Simulation summary

Cu2OI in I-42d was studied in HSE, where its calculated single-spin-channel band gap equals 2.84 eV.
Within HSE, Ni7(PO4)6 in P-1 is found to have a calculated single-spin-channel band gap of 4.65 eV.
Within HSE, Ca3GdTi4O12 in Pm is found to have a calculated single-spin-channel band gap of 4.55 eV.
Within HSE, Bi3MnSe6 in R3 is found to have a calculated single-spin-channel band gap of 1.90 eV.
Ba2Fe11Ge2O22 in P-3m1 was studied in HSE, where its calculated single-spin-channel band gap equals 3.22 eV.
Mn3Br7Cl in P3m1 was studied in HSE, where its calculated single-spin-channel band gap equals 4.21 eV.
Ba2Pt3RhO12 in R-3m was studied in HSE, where its calculated single-spin-channel band gap equals 3.88 eV.
Within HSE, Ag2CdPuO6 in R-3 is found to have a calculated single-spin-channel band gap of 3.07 eV.
CsNpSe3 in Pm-3m was studied in HSE, where its calculated single-spin-channel band gap equals 3.06 eV.
MgMn4S8 in F-43m was studied in HSE, where its calculated single-spin-channel band gap equals 2.51 eV.
monoclinic Cr3Te4 was studied in HSE, where its calculated single-spin-channel band gap equals 1.09 eV.
Sr4CuFe3O12 in Im-3m was studied in HSE, where its calculated single-spin-channel band gap equals 0.50 eV.
Within HSE, Ba3Gd2O7 in I4/mmm is found to have a calculated single-spin-channel band gap of 5.78 eV.
Within HSE, PtRhO4 in I41md is found to have a calculated single-spin-channel band gap of 1.20 eV.
K6TiF12 in R-3 was studied in HSE, where its calculated single-spin-channel band gap equals 6.73 eV.
Within HSE, Ba3YSn2O9 in P-3m1 is found to have a calculated single-spin-channel band gap of 4.70 eV.